GGA-PBEsol predicts that FeAl₆Ge₂ in P6̄2m has a bulk modulus of 94 GPa.

r²SCAN predicts that FeNi₄GaTe₂ in R3m has a bulk modulus of 43 GPa.

r²SCAN gives Cd3InCr8AsSe3S12 in P1 a bulk modulus of 85 GPa.

r²SCAN gives Hf₂Nb₂Al₃ in P6/mmm a bulk modulus of 143 GPa.

r²SCAN predicts that RhCu5Au4 in P4/mmm has a bulk modulus of 167 GPa.

GGA-PBEsol gives Cu2TlAlSe4 in I-42m a bulk modulus of 64 GPa.

r²SCAN gives ScTcGa in Imma a bulk modulus of 149 GPa.

PET-OMat-S (machine-learned potential) predicts that TiNb₆Ga in Amm2 has a bulk modulus of 149 GPa.

r²SCAN+rVV10 gives AgTeSe3 in C2/m a bulk modulus of 32 GPa.

r²SCAN gives Sc₂Ni₂Zn in Immm a bulk modulus of 116 GPa.

r²SCAN predicts that Zr6Co2N in P21/c has a bulk modulus of 131 GPa.

MACE-MPA-0 (machine-learned potential) predicts that Cd₂ScPd₂ in C2/m (remark: doubtful: the cell is unstable against strain in DFT) has a bulk modulus of 84 GPa.

GGA-PBEsol gives LiMn₂GaO₄ in I4̄2m (remark: not the ground state) a bulk modulus of 103 GPa.

r²SCAN predicts that LaTiN₂ in Pmmn has a bulk modulus of 170 GPa.

r²SCAN predicts that Ta₃AlC in Cmcm has a bulk modulus of 220 GPa.

r²SCAN+rVV10 gives SrCuSbTe₃ in P2₁/m a bulk modulus of 38 GPa.

r²SCAN gives Sr₂AuAs in Fm3̄m a bulk modulus of 47 GPa.

BLYP predicts that andradite (Ca₃Fe₂Si₃O₁₂) has a bulk modulus of 128 GPa. Experimentally, it has a bulk modulus of 157 GPa (andradite garnet, adiabatic).

HSEsol gives ZrMo₂ Laves phase a bulk modulus of 217 GPa. Experiment gives ZrMo2 (Fd-3m) a bulk modulus of 200.4 GPa (C15, sample with 5% Mo second phase, 0.7% porosity, ultrasonic velocities).

r²SCAN gives TiP-type ZrAs a bulk modulus of 126 GPa.

vdW-DF-cx predicts that CaLaAuIn in F4̄3m has a bulk modulus of 57 GPa.

GGA-PBEsol gives SrMn₂SiGe in Cmcm (remark: doubtful: it relaxed to a cell whose proportions differ from the given one's by over 8%) a bulk modulus of 79 GPa.

r²SCAN gives LaYScAlO₆ in P2₁ a bulk modulus of 187 GPa.

r²SCAN predicts that Eu(BF4)2 in C2/m has a bulk modulus of 51 GPa.